First-principles data

crystal  symmetry  method  remark  result
Rb2CdMnF6  Fm-3m  r2SCAN+U  -  volume of the unit cell (Z = 4) 647.2 Å³
Hf2WN  No. 71  PBEsol  -  cell volume (Z = 2) 125.4 Å³
Cu2MgGeTe4  No. 121  r²SCAN  -  cell volume V (16 atoms) 455.4 Å³
WAu5  P-62m  PBEsol  -  conventional cell volume (Z = 1) 101.1 Å³; volume per atom 16.86 Å³
cadmium metastannate (CdSnO3)  No. 12  SevenNet-0 (machine-learned potential)  -  cell volume V (Z = 4) 291.3 Å³; volume per atom 14.56 Å³
Rh4Ni  No. 166  r²SCAN  -  conventional cell volume (hexagonal axes, Z = 3) 198.3 Å³; volume per atom 13.22 Å³
Y4N3  No. 166  PBEsol  -  cell volume V (hexagonal axes, Z = 3) 354.2 Å³
platinum diselenide (PtSe2)  No. 166  rev-vdW-DF2  -  cell volume (hexagonal axes) 205.0 Å³; number of atoms in the cell 9
SnSi5  No. 10  MACE-MPA-0 (machine-learned potential)  -  unit-cell volume (12 atoms) 271.9 Å³
BaNbS3  No. 194  r²SCAN  -  volume of the unit cell 237.3 Å³; number of atoms in the cell 10
Mn2CrF6  C2/m  r2SCAN+U  -  unit cell volume (18 atoms) 230.2 Å³
LiRuIn2  Fm-3m  GAM  -  volume of the conventional unit cell 283.5 Å³; number of atoms in the cell 16
BaNiC2  No. 119  PBEsol  -  unit-cell volume 161.7 Å³; number of formula units Z 2
V3ZnN2  No. 194  PBEsol  -  cell volume (Z = 2) 124.1 Å³
Al3PAs2  No. 119  LDA  -  unit cell volume (Z = 2) 258.2 Å³
Cs5H3F2  C2/m  PET-MAD-S 1.6 (machine-learned potential)  -  cell volume 594.4 Å³; number of formula units Z 2
GeRuSe  No. 61  r2SCAN+rVV10  -  volume of the unit cell (24 atoms) 418.8 Å³; volume per atom 17.45 Å³
KAsSeTe  No. 160  LDA  -  cell volume V (hexagonal axes) 335.6 Å³; number of formula units Z 3
Sc4CuAgAl2  P4/mmm  MACE-MPA-0 (machine-learned potential)  -  conventional cell volume (8 atoms) 155.0 Å³
Ga2AlAsBi2  No. 156  PET-MAD-S 1.6 (machine-learned potential)  -  unit cell volume 174.4 Å³; number of atoms in the cell 6
Mg4Hg2Se2TeS3  No. 5  r²SCAN  -  conventional cell volume 637.1 Å³; number of atoms in the cell 24
Ni2Sb  No. 166  r²SCAN  -  volume of the unit cell (hexagonal axes) 396.1 Å³; number of formula units Z 9
wurtzite AlN  P63mc  r²SCAN  -  unit cell volume 41.55 Å³; number of atoms in the cell 4; volume per atom 10.39 Å³
elpasolite Rb2NaNiF6  -  PBE+U  -  volume of the unit cell (Z = 4) 620.0 Å³
BaCaLuSi2O2N2F5  No. 82  r²SCAN  -  unit cell volume 733.0 Å³; number of atoms in the cell 56
dicalcium nitride (Ca2N)  No. 166  MACE-MPA-0 (machine-learned potential)  -  conventional cell volume (hexagonal axes, Z = 3) 211.6 Å³
TiTaNbN3  No. 12  LDA  -  volume of the unit cell (Z = 4) 239.5 Å³; volume per atom 9.979 Å³
gallium vanadate (GaVO4)  No. 82  HSE06  -  unit cell volume (Z = 2) 249.4 Å³
Na2CuFe3O8  No. 12  r²SCAN  -  cell volume (Z = 2) 328.4 Å³
Fe4Se5  No. 63  r²SCAN  not the ground state; doubtful: it relaxed to a cell whose proportions differ from the given one's by over 8%  volume of the conventional unit cell (36 atoms) 676.9 Å³
Mn4Cd9In  No. 63  PBE  -  volume of the unit cell (56 atoms) 1147 Å³
InGaSe2  P3m1  rev-vdW-DF2  -  volume of the conventional unit cell 327.5 Å³; number of formula units Z 3